- VBAsO (P4/nmm): GGA-PBEsol density of states within about 0.2 eV of the Fermi level 0.458 states/eV per atom, spin polarisation near the Fermi level 63.57 %, largest spin moment on one atom 2.263 μB
- Ti2MnFeIr2Al2 (P-4m2): PBEsol+SOC density of states within about 0.2 eV of the Fermi level 0.578 states/eV per atom, largest spin moment on one atom 0.931 μB, largest orbital moment on one atom, in size 0.064 μB
- ReMoPBi3 (Cm): GGA-PBEsol density of states within about 0.2 eV of the Fermi level 0.677 states/eV per atom
- PdSn4 (Ccce): vdW-DF-C09 (remark: doubtful) density of states within about 0.2 eV of the Fermi level 0.423 states/eV per atom
- HfTaW2C4 (C2/m): OFR2 density of states within about 0.2 eV of the Fermi level 0.219 states/eV per atom
- NaRhF6 (R-3), under biaxial strain of -2.4% in the (0001) plane, other dimensions fixed: MS0 density of states within about 0.2 eV of the Fermi level 0.611 states/eV per atom, spin polarisation near the Fermi level -100 %, largest spin moment on one atom 1.196 μB
- RuGe (R-3m): r²SCAN density of states within about 0.2 eV of the Fermi level 1.190 states/eV per atom, mean Fermi velocity 2.896 10⁵ m/s, Drude plasma energy (mean over directions) 5.231 eV, Drude plasma energy (in the basal plane) 5.609 eV, Drude plasma energy (along c) 4.380 eV, resistivity times mean free path, ρλ (mean over directions) 6.846 10⁻¹⁶ Ω m²
- Nb4W5 (I4/mmm), (100) facet, 4.8 Å thick film: r2SCAN+D3(BJ)-ATM density of states within about 0.2 eV of the Fermi level 1.344 states/eV per atom
- PtAuAg2 (R3m): SOGGA density of states within about 0.2 eV of the Fermi level 0.346 states/eV per atom, mean Fermi velocity 9.293 10⁵ m/s
- Sr2AgMg (Amm2): vdW-DF density of states within about 0.2 eV of the Fermi level 0.692 states/eV per atom, mean Fermi velocity 4.454 10⁵ m/s
- Au2Al (Fm-3m), (110) surface, 12.7 Å film: r2SCAN+SOC (remark: doubtful) density of states within about 0.2 eV of the Fermi level 0.382 states/eV per atom
- ScTiRuFe (F-43m): rSCAN (remark: doubtful) density of states within about 0.2 eV of the Fermi level 0.855 states/eV per atom, mean Fermi velocity 3.474 10⁵ m/s, spin polarisation near the Fermi level -62.27 %, largest spin moment on one atom 1.674 μB
- CaBe2Ge2-type YIr2Si2, uniaxial strain ∥ [001]: +2.4%, transverse dimensions constant: GGA-PBEsol density of states within about 0.2 eV of the Fermi level 0.535 states/eV per atom, energy relative to the unstrained cell 7.936 meV/atom, uniaxial stress, positive in tension 6.444 GPa
- Zr2GaC (P63/mmc): MS0 density of states within about 0.2 eV of the Fermi level 0.327 states/eV per atom
- Mo2CrRuN4 (P-3m1): TM density of states within about 0.2 eV of the Fermi level 0.736 states/eV per atom
- Nb3V5 (Cmmm): HSE density of states within about 0.2 eV of the Fermi level 1.044 states/eV per atom